DFT results

ordered Ti2Pt2Al0.5In0.5Sb in I-4 by r²SCAN (remark: doubtful) -> mean electron effective mass 0.71 electron masses
C6H4F2O in P212121 by r2SCAN+rVV10 -> mean electron effective mass 4.20 electron masses
Na3Pu2SbSe6 in C2/m by r2SCAN+rVV10 -> mean electron effective mass 10.00 electron masses
Ca2PtO4 in Cmmm by GGA-PBEsol -> mean electron effective mass 1.23 electron masses
Ca2O4Zr in Pbam by r²SCAN -> mean electron effective mass 0.96 electron masses
C4H6CdO2S4 in C2/c by r2SCAN+rVV10 -> mean electron effective mass 3.40 electron masses
BiBr8CsMn2 in R32 by r2SCAN+U+rVV10 -> mean electron effective mass 5.90 electron masses
FHKO3P in P21 by r²SCAN -> mean electron effective mass 0.56 electron masses
BaO5PdTb2 in P4/mbm by r²SCAN -> mean electron effective mass 3.40 electron masses
LiH3O2 in C2/m, +1.5% biaxial strain in the (001) plane, other dimensions held by r2SCAN+D4 -> mean electron effective mass 0.56 electron masses
O3PaRa in Pnma by r²SCAN -> mean electron effective mass 0.37 electron masses
BeK2O2 in I4/mmm by r²SCAN -> mean electron effective mass 0.51 electron masses
Cs2CdSeS in Ima2 by GGA-PBEsol -> mean electron effective mass 0.27 electron masses
Na4O8Sc3V in R-3m by r2SCAN+U -> mean electron effective mass 6.10 electron masses
F12RuTl2Zn3 in R-3m by r²SCAN -> mean electron effective mass 29.00 electron masses
Br6CsMgV in C2 by r2SCAN+U+rVV10 -> mean electron effective mass 7.30 electron masses